At the GGA-PBE level, Eu2O6ScTa (space group No. 14) shows a magnetic moment per formula unit of 0.00 μB.
At the r2SCAN+U level, Fe3O5 (space group No. 15) shows a magnetic moment per formula unit of 4.0 μB.